Calculated properties

[vdW-DF3-opt1] LaAgCu4 (F-43m): unit-cell volume = 373.6 Å³, number of formula units Z = 4
[r2SCAN+rVV10] monoclinic HgAuTe2 (mercury gold telluride) (P2_1/c): cell volume (Z = 2) = 218.2 Å³
[PET-OMat-S (machine-learned potential)] monoclinic NbTiGe2 (niobium titanium germanide) (P2/m): volume of the unit cell = 66.94 Å³, number of formula units Z = 1, volume per atom = 16.73 Å³
[GGA-PBEsol] tetragonal CsRbCaH4 (cesium rubidium calcium hydride) (I4mm): unit cell volume (14 atoms) = 300.7 Å³, volume per atom = 21.48 Å³